compound, space group, theory, cell volume (4 atoms) [Å³]
tetragonal Pt2CuSi, "P4/mmm, No. 123", r2SCAN, 54.86